Simulation summary

With r2SCAN meta-GGA, we obtain for monoclinic Li4GeIrO6 in C2 a calculated band gap of 0.31 eV.